Calculated properties

Calculations on ScV(PO4)2 (space group C2/m) (at 600 K) with r²SCAN+U yield an a-axis lattice thermal conductivity of 4.9 W/m·K, a b-axis lattice thermal conductivity of 7.6 W/m·K and a phonon thermal conductivity parallel to c of 5.6 W/m·K.

With SG4, we obtain for La3Sb2Te (space group P-3m1, no. 164) an E_form of -1.40 eV per atom.